Crystal; Space group; Theory; Remark; Result
SnFeF6; R-3, rhombohedral; PBEsol; other calculations of this phase find no net moment; net magnetic moment 4.05 μB/formula unit
RhCeAs; Pnma, orthorhombic; optB88-vdW; -; total magnetization 0.00 μB per formula unit
VPdGe; I-4m2; r2SCAN; -; total magnetic moment 0.00 μB/formula unit
PdCaN; P42/mmc, tetragonal; r2SCAN; -; total spin moment 0.00 μB/formula unit
GaNiGe2O6; R3, rhombohedral; TM; another spin order may be lower; magnetic moment 1.77 μB per formula unit
NbBa2SbO6; R3, rhombohedral; PBE; -; net moment per formula unit 0.00 μB
Ir4LaB4; P42/n, tetragonal; r2SCAN; -; magnetic moment per formula unit 0.00 μB
CoPtAgAl; P4mm; PBE; another spin order may be lower; total magnetic moment 1.19 μB per formula unit
Cu2TeSe3; Cc, monoclinic; HSE06; -; magnetic moment 0.00 μB per formula unit
La2Cu3; Cmcm; r2SCAN; the magnetic order is undecided; total spin moment per formula unit 0.26 μB
GaFe2; Pnma, orthorhombic; r2SCAN; -; total magnetization 5.0 μB per formula unit
AlBiTe3; P21/m, monoclinic; r2SCAN+rVV10; -; magnetic moment 0.00 μB/formula unit
ZnFe2(SeO4)4; P-1; r2SCAN+U; the magnetic order is undecided; magnetic moment 0.00 μB/formula unit
WTaB8; R3m, rhombohedral; r2SCAN; -; magnetic moment 0.00 μB per formula unit
V2TiHfS8; Cmm2, orthorhombic; PBE; another spin order may be lower; magnetic moment 1.94 μB per formula unit
CoNi7Ge8; P-1; r2SCAN; -; net magnetic moment 0.00 μB per formula unit